Calculated properties

hybrid DFT (HSE06) predicts that BaPbF4 (R-3m) has a conventional cell volume (hexagonal axes, 18 atoms) of 337.0 Å³.
GFN1-xTB (tight binding) predicts that Al₄PAs₃ (I-42m) has a unit cell volume of 344.8 Å³, a number of atoms in the cell of 16 and a volume per atom of 21.55 Å³.
DFT (r2SCAN) predicts that Li₂WO₄ (Fd-3m) has a volume of the unit cell of 602.0 Å³ and a number of atoms in the cell of 56.
DFT-LDA predicts that MgVRh₄Ga₂ (P4/mmm) has a unit cell volume (Z = 1) of 106.4 Å³ and a volume per atom of 13.30 Å³.
PET-MAD-S 1.6 (machine-learned potential) predicts that Ti₃Bi (P6₃/mmc) has a unit-cell volume (8 atoms) of 149.3 Å³.
DFT (r2SCAN) predicts that Ce3Sb2N2 (C2/m) has a cell volume of 325.5 Å³ and a number of atoms in the cell of 14.
DFT (r2SCAN) predicts that Sn₂NbTe₄ (C2/m) has a unit cell volume of 443.9 Å³ and a number of atoms in the cell of 14.
DFT (r2SCAN) gives Cs₄WAs₂Se₂ (Ccc2) a volume of the unit cell of 6129 Å³ and a number of atoms in the cell of 144.
DFT (r2SCAN) predicts that Ga₂O (Pc) has a unit-cell volume (72 atoms) of 1138 Å³.
MACE-MPA-0 (machine-learned potential) gives ScTaO₂ (Pnnm) (remark: doubtful: it relaxed to a cell whose proportions differ from the given one's by over 8%) a cell volume V (Z = 2) of 92.12 Å³.
PET-OMat-S (machine-learned potential) gives Tl₂Se₅ (C2/m) a unit cell volume (14 atoms) of 412.9 Å³.
r²SCAN+U gives CrO(SO4) (C2/c) a cell volume V (Z = 4) of 311.4 Å³.
MACE-MPA-0 (machine-learned potential) predicts that ZrFe₂In (P4/mmm) has a unit cell volume of 63.93 Å³, a number of atoms in the cell of 4 and a volume per atom of 15.98 Å³.
SevenNet-0 (machine-learned potential) predicts that CaHgOS (P63mc) has a unit cell volume of 164.2 Å³ and a number of atoms in the cell of 8.
r²SCAN+SOC gives LaPdIn₂Si (Imm2) a unit cell volume (Z = 2) of 221.8 Å³ and a volume per atom of 22.18 Å³.
DFT (r2SCAN) gives Ti₂NbMo (Pmmm) a cell volume (Z = 1) of 66.64 Å³.
rigid-ion Morse (force field) gives Li4GeO4 (Cmcm) a volume of the unit cell (Z = 4) of 353.1 Å³.
HSEsol predicts that BaCo₂Ge₂ (I4/mmm) has a cell volume (10 atoms) of 186.5 Å³.
MACE-MPA-0 (machine-learned potential) gives Cs₂AgGaCl₆ (P-3m1) a unit-cell volume (Z = 1) of 321.5 Å³ and a volume per atom of 32.15 Å³.
DFT (r2SCAN) predicts that Zr₃Ti₁₃ (Amm2) has a unit cell volume (32 atoms) of 591.0 Å³.
DFT (r2SCAN) predicts that Sr₃Y₂Fe₂Nb₂As₂N₆S (I4/mmm) has a unit cell volume of 613.8 Å³, a number of atoms in the cell of 36 and a volume per atom of 17.05 Å³.
DFT (PBEsol) gives AlBAsSb (R3m) a cell volume (hexagonal axes) of 247.2 Å³, a number of atoms in the cell of 12 and a volume per atom of 20.60 Å³.
MS-PBEl predicts that Sc₂C₃N₆ (R-3c) has a unit cell volume (hexagonal axes, Z = 6) of 924.6 Å³.
r²SCAN+rVV10 predicts that ScNi₈P₂ (C2/m) has a unit-cell volume (22 atoms) of 252.7 Å³ and a volume per atom of 11.49 Å³.